DFT results

formula; space group; functional; result
PtRh2; Pnma, orthorhombic; DFT-r2SCAN; unit cell volume (Z = 4) 170.8 Å³
Ti2TaVC2; Cm; AM05; unit cell volume (Z = 2) 150.4 Å³
Cu3V; P6_3/mmc, hexagonal; SevenNet-0 (machine-learned potential); "cell volume V 96.87 Å³; number of atoms in the cell 8; volume per atom 12.11 Å³"
BeHg2Zn; P2_1, monoclinic; DFT-PBEsol; "unit cell volume (Z = 2) 141.2 Å³; volume per atom 17.65 Å³"
CGe3Si2Sn2; R3m, rhombohedral; DFT-PBEsol; "volume of the conventional unit cell (hexagonal axes) 522.2 Å³; number of atoms in the cell 24"
wurtzite GaN; P6_3mc, hexagonal; GFN1-xTB (tight binding); "conventional cell volume 51.84 Å³; number of atoms in the cell 4"
Br6CeCs2K; Fm-3m, cubic; r2SCAN+U; "volume of the unit cell 1730 Å³; number of formula units Z 4; volume per atom 43.24 Å³"
Mn7CoO12; R-3; PBE+U; volume of the conventional unit cell (hexagonal axes, Z = 3) 624.0 Å³
Co2NbSi2Ti; Cm, monoclinic; MACE-MPA-0 (machine-learned potential); unit-cell volume (12 atoms) 176.9 Å³
SrHfO3; Imma; DFT-PBEsol; "conventional cell volume 270.2 Å³; number of formula units Z 4"
PbO; P4/nmm; rVV10; volume of the unit cell (4 atoms) 83.13 Å³
Ca3EuO4; Pm-3m, cubic; DFT-r2SCAN; "unit cell volume 115.8 Å³; number of formula units Z 1; volume per atom 14.48 Å³"